compound & space group & functional & result \\
\hline
Cs$_2$SrH$_4$ & I4/mmm, no. 139 & r²SCAN+rVV10 & effective mass of conduction electrons within the a–b plane 0.48 m₀ \\
Ca3NiTiO6 & R-3c & r²SCAN+U & effective mass of conduction electrons within the a–b plane 30 m₀; m$_e$* along c 7.1 m₀ \\
SrNiRu$_2$O$_8$ & C2/m, no. 12 & r²SCAN+U & electron effective mass along b 2.2 m₀; m$_e$* along a 3.7 m₀ \\
C$_5$H$_7$N$_3$OS$_2$ & P$\bar{1}$, no. 2 & r²SCAN+rVV10 & m$_e$* at 30° from a 1.8 m₀; electron effective mass m$_e$* at 8° to [101] 4.7 m₀; electron effective mass m* along a direction tilted 7° from the reciprocal axis b* 8.8 m₀ \\
C$_{10}$H$_{10}$N$_2$S$_6$ & P$\bar{1}$, no. 2 & r²SCAN+rVV10 & electron effective mass m$_e$* (3° off the b-axis) 0.76 m₀; conduction-band effective mass at 15° from the normal to the (001) plane 4.6 m₀; m$_e$* at 14° from a 26 m₀ \\
La$_2$O$_2$(O$_2$) & C2/m, no. 12 & DFT (r2SCAN) & electron effective mass along b 0.49 m₀; effective mass of electrons at an angle of 19° to the crystallographic c axis 1.1 m₀; m$_e$* (19° from a*) 2.9 m₀ \\
C$_6$H$_6$CaCl$_2$N$_2$O & Pc, no. 7 & r²SCAN+rVV10 & conduction-band effective mass at 2° from the normal to the (001) plane 1.6 m₀; m$_e$* at 2° from a 3.3 m₀; electron effective mass along b 12 m₀ \\
Sr$_2$NBr & R$\bar{3}$m, no. 166 & DFT (r2SCAN) & effective mass of conduction electrons within the a–b plane 0.54 m₀; m$_e$* along c 0.58 m₀ \\
Sr$_2$IF$_3$ & C2/m, no. 12 & DFT (r2SCAN) & electron effective mass along b 0.52 m₀; electron effective mass m$_e$* at 7° to [101] 0.99 m₀; electron effective mass m$_e$* at 21° to [10$\bar{1}$] 1.1 m₀ \\
GaPSeS3 & P1 & DFT (r2SCAN) & conduction-band effective mass at 11° from the normal to the (001) plane 0.62 m₀; m$_e$* at 16° from a 1.1 m₀; electron effective mass m$_e$* (16° off the b-axis) 1.7 m₀ \\
C$_{14}$H$_{17}$NO$_3$S & P2$_1$, no. 4 & r²SCAN+rVV10 & m$_e$* along a 2.7 m₀; electron effective mass along b 5.7 m₀; conduction-band effective mass normal to the (001) plane 38 m₀ \\
Li$_4$TcO$_4$ & P$\bar{1}$, no. 2 & DFT (r2SCAN) & electron effective mass m$_e$* at 12° to [1$\bar{1}$1] 16 m₀; electron effective mass m$_e$* at 25° to [011] 19 m₀; electron effective mass m$_e$* at 16° to [11$\bar{1}$] 39 m₀ \\
Ra$_2$CuCl$_6$ & P2$_1$/c, no. 14 & r²SCAN+rVV10 & effective mass of electrons at an angle of 11° to the crystallographic c axis 25 m₀; electron effective mass along b 32 m₀ \\
Ba$_3$LaInW$_2$O$_{12}$ & R3m, no. 160 & DFT (r2SCAN) & effective mass of conduction electrons within the a–b plane 1.7 m₀ \\
C$_{24}$H$_{16}$HgMn$_2$N$_4$S$_6$Sb$_2$ & P$\bar{1}$, no. 2 & r²SCAN+rVV10 & electron effective mass m$_e$* at 14° to [101] 3.6 m₀; electron effective mass m$_e$* at 10° to [110] 4.9 m₀; electron effective mass m$_e$* at 22° to [1$\bar{1}$$\bar{1}$] 27 m₀ \\
KBa2LaS4 & P2/m & r²SCAN+rVV10 & electron effective mass along [101] 0.37 m₀; electron effective mass along b 0.37 m₀; electron effective mass along [10$\bar{1}$] 2.9 m₀ \\
C$_{20}$H$_{18}$N$_4$ & P$\bar{1}$, no. 2 & r²SCAN+rVV10 & m$_e$* (4° from a*) 2.2 m₀; electron effective mass m$_e$* (3° off the b-axis) 3.6 m₀; effective mass of electrons at an angle of 4° to the crystallographic c axis 22 m₀ \\
RbKN2H4 & #6 & r²SCAN+rVV10 & m$_e$* at 2° from a 0.38 m₀; conduction-band effective mass at 2° from the normal to the (001) plane 0.44 m₀; electron effective mass along b 0.50 m₀ \\
LiAgSb$_2$Se$_4$ & P2/m, no. 10 & DFT (r2SCAN) & electron effective mass along b 0.14 m₀; m$_e$* along c 0.15 m₀; effective electron mass along a* 0.40 m₀ \\
BaTiS$_4$ & C2/c, no. 15 & r²SCAN+rVV10 & effective mass of electrons at an angle of 10° to the crystallographic c axis 1.8 m₀; m$_e$* (10° from a*) 4.9 m₀; electron effective mass along b 6.5 m₀ \\
Ba2GaTiS5 & Cmc21 & r²SCAN+rVV10 & m$_e$* along a 0.63 m₀; m$_e$* along c 1.4 m₀; electron effective mass along b 3.3 m₀ \\
CuHgPu$_2$O$_8$ & Pm, no. 6 & DFT (r2SCAN) & m$_e$* at 17° from a 10 m₀; conduction-band effective mass at 17° from the normal to the (001) plane 19 m₀; electron effective mass along b 23 m₀ \\
MgCoFe4O8 & R3m & r²SCAN+U & effective mass of conduction electrons within the a–b plane 1.9 m₀; m$_e$* along c 8.4 m₀ \\
LiAgF$_4$ & C2/c, no. 15 & DFT (r2SCAN) & electron effective mass m$_e$* at 21° to [101] 2.0 m₀; electron effective mass along b 7.7 m₀; electron effective mass m$_e$* at 23° to [10$\bar{1}$] 15 m₀ \\